Compound, Space group, Theory, Remark, Total spin moment per formula unit [μB]
La6CoSn2, Fm-3m, r²SCAN, -, 0.00
CaHf3N4, Pm-3m, r²SCAN+rVV10, -, 0.00
LiNbO3-type TiFeO3, -, WC, other calculations of this phase find no net moment, 4.0
PdGeSe, Pca21, r²SCAN+rVV10, -, 0.00
Na2Ni2Zn4O7, P4_2/mnm, r²SCAN, -, 0.00
MnFeTi2O6, R3, PBEsol, not the ground state, 8.97
MnTiO3, R3c, r²SCAN, -, 0.00
Cu3Ag, P4/nmm, BEEF-vdW, -, 0.00
Sr2CoO2Cl2, I4/mmm, r²SCAN+U, -, 0.00
Cs2TaTe3O12, R-3m, r²SCAN, -, 0.00
Ag2HgSnTe3S, Cm, HSE06+D3, -, 0.00
CuV2S4, Fd-3m, PBEsol, -, 2.80